Simulation summary

Task: estimate the hybrid DFT (HSE06) result for PbMgSSe (space group #115).
Answer: calculated minimum direct band gap 1.558 eV

Q: What does r2SCAN+rVV10 give for In4Se3S3 (space group I41md)?
A: The bulk modulus B is 52 GPa.

Task: estimate the DFT (r2SCAN) result for La2VN3 (space group #71).
Answer: largest atomic magnetic moment 0.44 μ_B, magnetization 0.00 T, modulus of the electron spin polarization P(EF) 0.00 % and energy of the lowest non-ferromagnetic order relative to the ferromagnetic state -28 meV per magnetic atom

Q: What does r2SCAN+rVV10 give for Ba2AuAs (space group R3m)?
A: The E_hull is 122 meV per atom, the cohesive energy per atom is 3.86 eV/atom, the theoretical density is 6.10 g/cm³ and the ΔEf with SOC is -1.004 eV/atom.

Q: What does DFT (r2SCAN) give for AcZnSbO5 (space group #15)?
A: The E_hull is 6 meV per atom, the cohesive energy per atom is 5.07 eV/atom, the theoretical density is 7.38 g/cm³ and the ΔEf with SOC is -2.343 eV/atom.

Task: estimate the DFT (r2SCAN) result for MnGaSi (space group Pnma).
Answer: enthalpy of formation 0.0 eV/atom

Q: What does MACE-MPA-0 (machine-learned potential) give for TaRhCo (space group #194) (under biaxial strain of +1.5% in the (0001) plane) (remark: without LO-TO splitting)?
A: The highest-frequency Γ mode without LO–TO splitting is 230 cm-1.

Q: What does hybrid DFT (HSE06) give for Ag3LaGa2O6 (space group #12) ([100] axis strained uniaxially by -1%)?
A: The calculated minimum direct band gap is 2.266 eV, the elastic strain energy is 0.659 meV per atom and the σ_uniaxial (tensile > 0) is -1.501 GPa.